| Compound | Method | Remark | Result |
|---|---|---|---|
| a-HfO2 covered by largely disordered PdZr | r2SCAN meta-GGA | a learned potential made the glass; this method failed its lab check | eWF 3.618 eV |
| a-ZrO2 covered by crystalline ScTiN2, interfacial oxygen 2 nm⁻² | r2SCAN meta-GGA | a learned potential made the glass; this method failed its lab check | eWF 4.201 eV |
| a-ZrO2 covered by crystalline Hf3AlN4, interfacial oxygen 4.5 nm⁻² | r2SCAN meta-GGA | a learned potential made the glass; this method failed its lab check | eWF 3.679 eV |
| a-Al2O3 covered by crystalline Zr3NbC4 | r2SCAN meta-GGA | a learned potential made the glass; this method failed its lab check | eWF 3.949 eV |
| a-HfO2 covered by Hf3Mg | r2SCAN meta-GGA | a learned potential made the glass; this method failed a lab check: effective work function on HfO₂ | eWF 3.389 eV |
| a-ZrO2 covered by largely disordered BaNi | r2SCAN meta-GGA | a learned potential made the glass; this method failed its lab check | eWF 3.520 eV |
| a-SiO2 covered by Ir3Nb | r2SCAN meta-GGA | a learned potential made the glass | eWF 4.48 eV; electrode work function (WF) after interface cleavage 4.58 eV; unrelaxed work of separation 1.02 J/m² |
| a-ZrO2 covered by largely disordered Hf3Ir, interfacial oxygen 2 nm⁻² | r2SCAN meta-GGA | a learned potential made the glass; this method failed its lab check | eWF 3.580 eV |